{"compound": "Cs₃RhH₆", "space_group": "Fm3̄m, No. 225", "method": "r2SCAN+SOC", "valence-band spin-orbit splitting ΔSO [eV]": 0.19, "spin-splitting energy ΔE (VB) [meV]": 0.00, "valence-band spin-splitting strength αv [eV Å]": 0.00, "conduction-band spin splitting [meV]": 0.00, "conduction band spin splitting parameter αc [eV Å]": 0.00}
{"compound": "YInSnCl₆", "space_group": "P312, No. 149", "method": "r2SCAN+rVV10", "convex hull distance ΔE_hull [meV/atom]": 63, "cohesive energy Ec [eV atom⁻¹]": 3.83, "ρ [g cm⁻³]": 3.11, "SOC-corrected formation energy [eV atom⁻¹]": -1.783}
{"compound": "crystalline HfTaC2 on amorphous HfO2 with 2 O/nm² between them", "method": "r2SCAN with HSE06 band edges", "remark": "a learned potential made the glass; doubtful", "p-type Schottky barrier height [eV]": 2.99}
{"compound": "Nb2Ru5B2Sb", "space_group": "P4/mbm", "method": "r2SCAN", "ε2^inter(0.5 eV)": 7.3, "ε2^inter(0.75 eV)": 5.6, "ε2^inter(1 eV)": 20, "ε2^inter(1.25 eV)": 30, "ε2^inter(1.5 eV)": 27, "ε2^inter(2 eV)": 28}
{"compound": "La2PI2", "space_group": "P-3m1", "method": "r2SCAN+rVV10", "normalized first moment of the occupied I 5p projected density of states about EF [eV]": -3.82}
{"compound": "PbZn₃S₃Te", "space_group": "P3m1, No. 156", "system": "on the lattice of HgZn3S3Te", "method": "r2SCAN", "min. optical phonon freq. at Γ (imag. as negative) [1/cm]": -32.34}
{"compound": "Fe₂In₂O₇", "space_group": "Fd3̄m, No. 227", "method": "r2SCAN+U", "unscreened free-electron (Drude) plasma energy [eV]": 2.17, "fraction of incident sunlight absorbed by an opaque specimen [%]": 73, "visible light transmission (VLT) through a 10 nm film [%]": 66, "average imaginary part of the interband relative permittivity (800–2500 nm)": 6.4}
{"compound": "In₀.₇₅Ga₀.₂₅As₀.₈₇₅P₀.₁₂₅/InP, (001) orientation, at the in-plane lattice constant of InP", "method": "HSE06+SOC", "conduction band offset of the second layer with respect to the first layer [eV]": 0.372, "valence band offset of the first layer with respect to the second layer [eV]": 0.447, "theoretical energy gap of the first layer [eV]": 0.565, "theoretical energy gap of the second layer [eV]": 1.384}
{"compound": "CuInMo2O8", "space_group": "C2/c", "system": "at 300 K", "method": "r2SCAN", "cubic-to-harmonic force ratio in percent at classical thermal displacements": 15, "percent 4-phonon contribution to τ⁻¹ of heat-carrying phonons": 11, "coherences' conductivity κC as a percentage of total lattice thermal conductivity": 15}
{"compound": "Zr₆InC", "space_group": "R3̄, No. 148", "method": "r2SCAN", "elastic shear modulus [GPa]": 46.3, "Young's modulus E [GPa]": 121, "Poisson ratio (ν)": 0.31, "ρ [g cm⁻³]": 6.64, "bulk modulus [GPa]": 106, "AU": 0.69}
{"compound": "Mg₅CoO₆", "space_group": "C2/m, No. 12", "method": "r2SCAN+U", "elastic stiffness constant C44 [GPa]": 112, "elastic stiffness constant C55 [GPa]": 114, "elastic stiffness constant C66 [GPa]": 130, "elastic stiffness constant C15 [GPa]": 18.6, "elastic stiffness constant C25 [GPa]": -20.2, "elastic stiffness constant C35 [GPa]": 2.2}
{"compound": "FeRh₂Cd", "space_group": "P4/mmm, No. 123", "method": "r2SCAN", "formation enthalpy [eV atom⁻¹]": -0.23}